First-principles data

DFT (PBEsol) predicts that MoFe$_{4}$ (I4/m) has a magnetic moment of 8.17 μB/formula unit.
DFT (r2SCAN) predicts that Nb$_{2}$VC$_{2}$ (C2/m) has a total magnetic moment of 0.00 μB per formula unit.
HSE12s gives Fe$_{2}$Ni$_{5}$ (C2/c) a total magnetic moment of 11.02 μB per formula unit.
DFT (PBEsol) gives Nb$_{2}$Co$_{7}$ (C2/m) (remark: another spin order may be lower) a total spin moment per formula unit of 5.78 μB.
DFT (r2SCAN) predicts that Fe$_{2}$Rh$_{2}$Ga (R$\bar{3}$m) has a magnetic moment of 7.4 μB per formula unit.
DFT (PBE) predicts that Ti$_{3}$Fe$_{10}$Si$_{7}$ (I4/mmm) has a net moment per formula unit of 0.00 μB.
DFT (r2SCAN) predicts that Cs2ScReB2O9 (C2221) has a total spin moment of 0.00 μB per formula unit.
DFT (r2SCAN) gives La$_{3}$Pd$_{2}$Al$_{9}$ (Immm) a magnetic moment per formula unit of 0.00 μB.